DFT results

| Crystal | Space group | System | Functional | Remark | Net magnetic moment [μB/atom] |
|---|---|---|---|---|---|
| Mn2SnTe4 | No. 62 | - | r2SCAN+rVV10 | - | 0.0 |
| SrCrO2 | No. 123 | - | vdW-DF2 | - | 0.0 |
| double perovskite La2MgHfO6 | - | - | HSE06 hybrid DFT | - | 0.0 |
| Eu2Cu6P5 | No. 139 | - | r2SCAN meta-GGA | - | 1.0 |
| Ta5B6 | Cmmm | - | DFT (PBEsol) | - | 0.0 |
| Pr2BeSb4 | No. 115 | - | r2SCAN+rVV10 | 4f moments left out | 0.0 |
| Ti2Nb2CoAl7 | No. 44 | - | DFT (PBEsol) | - | 0.1 |
| LiTlVI6 | C2 | - | r2SCAN+U+rVV10 | - | 0.0 |
| black dioptase (CuSiO3) | R-3 | - | r2SCAN meta-GGA | - | 0.0 |
| Ti2Cr2CN3 | Cmm2 | +0.5% uniaxial strain along [001] | r2SCAN meta-GGA | - | 0.0 |
| RaVSi2O7 | No. 139 | - | r2SCAN+U | - | 0.0 |
| Np5PS4 | No. 87 | - | r2SCAN meta-GGA | - | 0.0 |